First-principles data

Crystal & Space group & Theory & Theoretical lowest direct bandgap [eV] & Theoretical band-gap energy (incl. SOC) [eV] \\
\hline
bismuth gold fluoride BiAuF8 & P21/m & r²SCAN+rVV10 & 1.78 & 1.80 \\